{"formula": "alpha-Cr2O3", "xc": "r2SCAN with spin-orbit coupling in second variation", "orbital magnetic moment of the most magnetic atom (r2SCAN) [Bohr magnetons]": -0.023}